r2SCAN+rVV10 run on BaCaIn2I6 in R3 finished: unsigned quadrupole coupling constant (QCC) of Ca = 0.160 MHz, highest ν_NQR(Ca) = 0.034 MHz